DFT results

Within HSE06+D3, ordered W<sub>0.5</sub>Mo<sub>0.5</sub>S<sub>2</sub> (space group P-6m2, no. 187) is found to have a net moment of 0.00 μB per atom.
Ba<sub>3</sub>Lu<sub>4</sub>O<sub>9</sub> (space group R32, no. 155) was studied in DFT-r2SCAN, where its net moment equals 0.00 μB per atom.
Br<sub>4</sub>Gd<sub>4</sub>Os (space group C2/c, no. 15) was studied in r2SCAN+rVV10, where its net moment equals 0.00 μB per atom.
HfNiO<sub>3</sub> (space group R3c, no. 161) was studied in DFT-PBEsol, where its net moment equals 0.00 μB per atom.
Within r2SCAN+rVV10, NaTcH2Cl8 (space group C2/m) is found to have a net moment of 0.17 μB per atom.
hexagonal AgNd3SiSe7 (space group P6_3, hexagonal) was studied in DFT-r2SCAN (remark: 4f moments left out), where its net moment equals 0.00 μB per atom.
Within DFT-r2SCAN, Ce<sub>2</sub>LiO<sub>2</sub>S<sub>2</sub> (space group C2/m, no. 12) is found to have a net moment of 0.14 μB per atom.
Within DFT-r2SCAN, Ag<sub>4</sub>Ga<sub>4</sub>Sr<sub>3</sub> (space group Immm, no. 71) is found to have a net moment of 0.00 μB per atom.